r2SCAN-L predicts that Hf3C2N (P-3m1) has a D(E) averaged from about 0.2 eV below to about 0.2 eV above EF of 0.155 states/eV per atom.
r²SCAN predicts that TiPtGe2 (Pmc21) (uniaxially strained by +3% along [010]) has a D(E) averaged from about 0.2 eV below to about 0.2 eV above EF of 0.625 states/eV per atom.